Simulation summary

According to r²SCAN with HSE06 band edges, AlGaSb2(001) contacted by CuAl2 (remark: this method failed its lab check) has a φBn of 0.47 eV and a φBp of 0.38 eV.

At the r²SCAN+rVV10 level, Rb2LaYSe4 in No. 10 shows a heat of formation of -2.1 eV per atom.

According to DFT-r2SCAN, the (11-20) surface of covellite CuS in P63/mmc has a surface energy per unit area of 0.5 J/m^2.

According to r²SCAN+rVV10, C10H12Cl4CoN2 in No. 2 has an electron DOS mass mde of 7.1 m₀, a conduction band effective density of states Nc at 300 K of 4.7e+20 cm⁻³, a spacing of the two lowest conduction bands in the spin channel of the CBM of 0.03 eV, a ΔE from CBM to opposite-spin CBM of 0.01 eV, a hole density-of-states effective mass of 17 m₀ and an effective density of states for holes at T = 300 K of 1.7e+21 cm⁻³.

At the EV93 level, the (100) surface of LaVO3 in Pnma (8.2 Å film) (remark: not the ground state) shows a net spin moment of 0.4 μB/atom.

According to r²SCAN+rVV10, TiTa2Se4S2 in No. 156 has an electron occupation of the 3d subshell per titanium atom of 2.6, an occupied Ti 3d band center relative to the Fermi level of -3.08 eV, an electron occupation of the 5d subshell per tantalum atom of 3.9, an electron occupation of the 4p subshell per selenium atom of 4.3, an occupied Se 4p band center relative to the Fermi level of -3.12 eV and an electron occupation of the 3p subshell per sulfur atom of 4.5.

According to Hartree-Fock, ordered AgCNTe0.75S0.25 in No. 6 ((001)-plane biaxial strain: +4.5%) has a median ħω of optical transitions of 12.94 eV.

At the DFT-r2SCAN level, Ta3WRu2 in Imma (remark: metallic, and in good metals electrons carry most of the heat) shows a bulk modulus divided by modulus of rigidity of 2.39, a speed of longitudinal sound waves of 5.12 km s⁻¹, a transverse sound velocity of 2.65 km s⁻¹, an average speed of sound of 2.97 km s⁻¹, a θD of 350 K and a minimum lattice contribution to the thermal conductivity of 0.91 W/m-K.

At the DFT-HSE06 level, C9H10N3O9Sm in P-1 (remark: 4f levels left out) shows a theoretical Eg of 4.3 eV.

According to DFT-HSE06, CrSnF4 in C2/c has a maximum absolute local magnetic moment on Cr (atomic-sphere integration) of 3.15 μ_B.

According to DFT-r2SCAN, Cu2HgSiS4 in I-42m has a specific heat c at T = 300 K of 0.372 J/g·K.

According to r²SCAN with HSE06 band edges, the gallium self-interstitial in strontium gallate in No. 14 (remark: further charges may be stable) has a (+1/+3) level relative to the valence band maximum of 2.88 eV and a (+1/+3) level's depth below the conduction band minimum of 1.65 eV.

According to r²SCAN+rVV10, Pm-3m SrTl(110) on F-43m AlP(110) (remark: this method failed a lab check: work of separation) has an interface separation energy of 1.33 J/m^2.

At the DFT-r2SCAN level, Li2CuSb in No. 216 shows an E above hull of 33 meV/atom, a cohesive energy Ec of 2.87 eV per atom, a density ρ of 5.30 g/cm3 and a formation enthalpy with spin-orbit coupling of -0.474 eV per atom.

At the r²SCAN+rVV10 level, GaSnSe3 in No. 36 shows an interband contribution to ε2 at 0.5 eV of 2.7, an interband contribution to ε2 at 0.75 eV of 4.4, an interband contribution to ε2 at 1 eV of 3.9, an interband contribution to ε2 at 1.25 eV of 0.45, an interband contribution to ε2 at 1.5 eV of 0.41 and an interband contribution to ε2 at 2 eV of 5.9.

At the rVV10 level, AsSeCl in No. 156 ((0001)-plane biaxial strain: -1.5%) (remark: without LO-TO splitting) shows an ω_max(Γ) of 268 1/cm.

At the HSE06+SOC level, electrons in the conduction band of Sr3Mg2Cu2Sb4 in No. 164 shows a peak relaxation-time-normalized power factor at 300 K of 12 ×10¹⁰ W/(m K² s), a peak relaxation-time-normalized power factor at 600 K of 39 ×10¹⁰ W/(m K² s) and a peak relaxation-time-normalized power factor at 900 K of 68 ×10¹⁰ W/(m K² s).

At the DFT-HSE06 level, TiZrSn2Sb2 in P4mm shows a theoretical Eg of 0.0 eV.

According to DFT-r2SCAN, Pu2O2Se in No. 164 has an E above hull of 0.0 meV/atom, a cohesive energy Ec of 5.98 eV per atom, a density ρ of 10.5 g/cm3 and a formation enthalpy with spin-orbit coupling of -3.025 eV per atom.

According to r²SCAN+U, Na3CoO4 in No. 42 has an E above hull of 95 meV/atom and a density ρ of 3.15 g/cm3.

At the DFT-HSE06 level, C6H11I3N2 in P-1 shows a theoretical Eg of 2.3 eV.

At the DFT-r2SCAN level, antiperovskite Ce3InC (remark: metallic, and in good metals electrons carry most of the heat) shows a bulk modulus divided by modulus of rigidity of 1.24, a speed of longitudinal sound waves of 4.08 km s⁻¹, a transverse sound velocity of 2.54 km s⁻¹, an average speed of sound of 2.80 km s⁻¹, a θD of 283 K and a minimum lattice contribution to the thermal conductivity of 0.59 W/m-K.

At the DFT-r2SCAN level, KZrSnF7 in Pmna shows a hole Fröhlich coupling constant of 10.6 and a mean longitudinal optical phonon energy of 46 meV.

According to DFT-r2SCAN, Ba2Sr3Al5Sn in No. 187 has a density of electronic states at εF of 0.24 per eV per atom.